Calculated properties

Formula & Symmetry & Method & Remark & Result \\
\hline
LiGeO$_{2}$F & C2/m & r2SCAN+rVV10 & - & volume of the conventional unit cell 561.6 Å³; number of atoms in the cell 60 \\
ScGa$_{2}$Y$_{3}$N$_{6}$ & C2/m & SevenNet-0 (machine-learned potential) & - & unit cell volume (Z = 2) 304.8 Å³; volume per atom 12.70 Å³ \\
MnAu$_{2}$Ag$_{6}$ & P$\bar{1}$ & PBEsol & - & unit cell volume (Z = 1) 148.2 Å³ \\
NiCuBe$_{2}$ & P4/mmm & r2SCAN & - & conventional cell volume 36.56 Å³; number of atoms in the cell 4 \\
MnPt$_{15}$Zn$_{4}$ & P4/mmm & r2SCAN & - & cell volume (20 atoms) 296.0 Å³; volume per atom 14.80 Å³ \\
Gd2BiO2 & I4/mmm & PBEsol & - & unit cell volume (10 atoms) 202.0 Å³; volume per atom 20.20 Å³ \\
Ti$_{2}$V$_{2}$C$_{3}$ & R3m & PET-OMAD-S (machine-learned potential) & - & cell volume (hexagonal axes) 217.1 Å³; number of atoms in the cell 21 \\
BaGaGeH & P3m1 & PBEsol & - & conventional cell volume 81.72 Å³; number of atoms in the cell 4 \\
Ba$_{2}$AgB$_{2}$Se$_{6}$ & C2/m & PBEsol & - & cell volume V (Z = 2) 558.9 Å³; volume per atom 25.40 Å³ \\
AgLiMnS$_{2}$ & I$\bar{4}$m2 & PBEsol & not the ground state & conventional cell volume 169.0 Å³; number of formula units Z 2; volume per atom 16.90 Å³ \\
sillenite-type Bi$_{12}$TiO$_{20}$ & - & BEEF-vdW & - & unit cell volume 1129 Å³; number of formula units Z 2 \\
TlZnPO$_{4}$ & P2$_{1}$ & r2SCAN & - & cell volume V 421.1 Å³; number of formula units Z 4; volume per atom 15.04 Å³ \\
MgAuZn2 & I-4m2 & PET-OMat-S (machine-learned potential) & - & unit cell volume (Z = 2) 132.1 Å³ \\
KLiNb2S6 & R3 & LDA & - & volume of the conventional unit cell (hexagonal axes, 30 atoms) 708.1 Å³ \\
ZnAl$_{2}$SnN$_{4}$ & Pm & PBEsol & - & unit cell volume 95.25 Å³; number of formula units Z 1 \\
TiW$_{2}$Si$_{3}$O$_{14}$ & C2 & r2SCAN & - & unit cell volume 1246 Å³; number of atoms in the cell 80 \\